Crystal  Space group  Case  Method  Remark  Result  expt.
orthorhombic intermetallic Hf4IrGa3  Pmm2  -  r²SCAN  -  density of states at the Fermi level with spin-orbit coupling 0.48 per eV per atom  -
monoclinic calcium vanadium oxide Ca2V2O7  C2/m  Va_O defect, on the 2c site with fractional coordinates (0, 0, 0.5)  r2SCAN with HSE06 band edges  further charges may be stable  emission linewidth at 300 K for hole capture by the +1 charge state 0.69 eV  -
monoclinic intermetallic Mg8PdBi2  C2/m  -  r²SCAN  -  avg. Bader vol. (Mg) 12.6 Å3; avg. Bader vol. (Pd) 57.7 Å3; avg. Bader vol. (Bi) 55.1 Å3  -
Ba2SnO3  Pnma  -  r²SCAN  -  magnetization M 0.00 μ_B/atom  -
In3TiAl2Sb6  Pmm2  -  HISS  doubtful  theoretical bandgap 1.14 eV  -
Ni3S4  Fd-3m  -  HSEsol  -  enthalpy of formation -0.53 eV per atom  formation enthalpy = -301.2 kJ/mol (298 K)
tetragonal intermetallic V4Mn5Al  P4/mmm  -  r²SCAN  -  d ln μ/d ln V of the magnetic moment μ 1.49; bulk modulus under hydrostatic loading 81.8 GPa  -
orthorhombic platinum silicide Pt5Si3  Pbam  -  r²SCAN  -  cell volume per atom 15.1 Å³ per atom  -
BeSnP2  I-42d  -  HSE06  -  theoretical bandgap 1.66 eV  -
cubic intermetallic NbRhIrCu  F-43m  193Ir Mössbauer spectroscopy  r²SCAN  -  δ(Ir) relative to metallic Ir 0.58 mm/s; quadrupole splitting (QS) at the Ir site 0.00 mm/s  -
SrAuGa3  I4mm  -  r²SCAN  -  density of states at the Fermi level with spin-orbit coupling 0.34 per eV per atom  -
W2Ru3Ga  P4/mmm  -  r²SCAN  -  Drude plasma energy ħΩ_p 6.44 eV; Fermi-surface rms average of vF 5.58 ×10⁵ m/s; resistivity–mean free path product (ρλ) 7.09 ×10⁻¹⁶ Ω m²; smallest principal plasma frequency 4.55 eV; Drude plasma energy (maximum over directions) 7.20 eV; best-axis ρλ 5.70 ×10⁻¹⁶ Ω m²  -
triclinic Li2HgBr2I2  P1  -  TM  -  me* 0.48 m_e  -
monoclinic intermetallic Hf3CoBi  P21/m  -  r²SCAN  -  density of states at the Fermi level with spin-orbit coupling 0.69 per eV per atom  -
orthorhombic barium magnesium hydride BaMgH4  Cmcm  -  r²SCAN  -  compression modulus 37 GPa  -
MgNi6Al3  P21/m  -  r²SCAN  -  mean net atomic charge of Mg from Bader analysis 1.58 e; mean net atomic charge of Ni from Bader analysis -1.23 e; mean net atomic charge of Al from Bader analysis 1.94 e  -
tetragonal TeSe  I4/m  -  r2SCAN+rVV10  -  avg. Bader vol. (Te) 30.5 Å3; avg. Bader vol. (Se) 28.5 Å3  -
tetragonal lead zinc bromide PbZnBr4  I41/amd  -  r2SCAN+rVV10  -  cell volume per atom 33.0 Å³ per atom  -
orthorhombic gold rhodium tin selenide AuRhSnSe3  Cmcm  -  HSE06  -  theoretical band gap including spin-orbit coupling 0.00 eV  -
LaCu2GaSi  I4mm  -  r²SCAN  -  imaginary dielectric function ε2 (interband only) at 3 eV 12; imaginary dielectric function ε2 (interband only) at 5 eV 9.5  -
cubic tin oxide SnO2  Fd-3m  -  HSE12s  -  theoretical lowest direct band-gap energy E_dir 4.060 eV  SnO2 (tetragonal, P42/mnm): band gap = 3.6 eV
NaCeP2Se6  P21/c  -  vdW-DF3-opt2  -  spin moment at the Ce site 0.98 μB  -
orthorhombic intermetallic Ca3Pt2In  Immm  -  r²SCAN  -  free-carrier plasma energy without interband screening 4.41 eV; lowest bare plasma energy over all polarisations 3.54 eV; lowest plasmon energy 10.20 eV; plasmonic figure of merit −ε′/ε″ at 633 nm 0.21; solar absorptance of an opaque sample 43 %; fraction of daylight transmitted by a 10-nm-thick film 39 %  -
tetragonal scandium platinum tin telluride Sc2Pt2SnTe  I-42d  (101) slab  r²SCAN  -  surface ionization potential 3.84 eV  -